Computed values

## CoGeTb in Pnma, No. 62
r2SCAN meta-GGA results
ΔH_f: -0.64 eV atom⁻¹

## Fr4O17Pa3Si4 in C2/m, No. 12
r2SCAN meta-GGA results
ΔH_f: -3.16 eV atom⁻¹

## Ag4ZnS3 in Pca21
r2SCAN+rVV10 results
ΔH_f: -0.31 eV atom⁻¹

## SrYScHf2N5 in P63mc
r2SCAN meta-GGA results
ΔH_f: -1.88 eV atom⁻¹

## PtSe3TeV in Pm, No. 6
rev-vdW-DF2 results
ΔH_f: -0.46 eV atom⁻¹

## Cl5In2MgRb in Immm, No. 71
r2SCAN+rVV10 results
ΔH_f: -1.67 eV atom⁻¹

## Ni9Sc2Zr in R-3m, No. 166
r2SCAN meta-GGA results
ΔH_f: -0.41 eV atom⁻¹

## K2ReH9 in P-62m
DFT (PBEsol) results
ΔH_f: -0.32 eV atom⁻¹

## YAu4Hg2 in I4/mmm
MS2 results
ΔH_f: -0.35 eV atom⁻¹

## CdNaPbSb in F-43m, No. 216
DFT-LDA results
ΔH_f: -0.06 eV atom⁻¹

## Al4GaN2P3 in I-4m2, No. 119
r2SCAN meta-GGA results
ΔH_f: -0.79 eV atom⁻¹

## Ba2O6PuU in I4/m, No. 87
r2SCAN+U results
ΔH_f: -3.47 eV atom⁻¹